First-principles data

According to r2SCAN+rVV10, Bi2 In1 La1 (P4/mmm) has a cell volume V of 123.6 Å³ and a number of atoms in the cell of 4.
At the DFT (LDA) level, Hf2 Mn1 Rh1 (P4/mmm) shows a conventional cell volume of 62.03 Å³ and a number of formula units Z of 1.
At the PET-OMat-S (machine-learned potential) level, Mg2HfRh4In (P4/mmm) shows a unit-cell volume of 128.6 Å³ and a number of atoms in the cell of 8.
At the SevenNet-0+D3(BJ) (machine-learned potential) level, ordered Ge0.5Si0.5O2 (R-3m) shows a unit-cell volume (hexagonal axes, 36 atoms) of 683.6 Å³.
According to DFT-r2SCAN, Cu3Ga3Se4Br4 (P-4) has a conventional cell volume of 352.5 Å³ and a number of atoms in the cell of 14.
At the DFT-PBE level, C1 N2 Nb1 Ta2 (P-6m2) shows a volume of the unit cell (Z = 1) of 66.57 Å³.
According to DFT-HSE06, La2 O9 Si3 (C2/c) has a unit cell volume (Z = 4) of 877.0 Å³ and a volume per atom of 15.66 Å³.
At the vdW-DF2 level, InAlNSb (R3m) shows a volume of the unit cell (hexagonal axes, 12 atoms) of 298.8 Å³.
At the r2SCAN+rVV10 level, Mo1 O3 (Pm) shows a conventional cell volume of 157.0 Å³ and a number of atoms in the cell of 12.
At the DFT-r2SCAN level, B2 C1 O5 (Cmc21) shows a unit cell volume (Z = 4) of 234.6 Å³.
At the DFT-r2SCAN level, Cl1 N2 Rb2 (Pmmm) shows a unit-cell volume (5 atoms) of 144.9 Å³.
According to PET-OMAD-S (machine-learned potential), Bi8 Pd1 Rh2 Zn1 (Pmmm) has a volume of the conventional unit cell (12 atoms) of 306.6 Å³.
At the DFT-r2SCAN level, Ag5 Sr1 (F-43m) shows a unit cell volume (24 atoms) of 500.7 Å³ and a volume per atom of 20.86 Å³.
According to DFT-r2SCAN, I1 O6 Sc1 Sn1 (P312) has a unit cell volume (Z = 1) of 127.8 Å³.
According to DFT-PBEsol, Ba3 Cd1 Ga3 Sr3 Zn2 (Imm2) has a volume of the unit cell of 731.3 Å³ and a number of atoms in the cell of 24.
At the DFT-r2SCAN level, Ag1 Ga4 La1 Mg1 (P4/mmm) shows a cell volume V of 148.9 Å³, a number of atoms in the cell of 7 and a volume per atom of 21.27 Å³.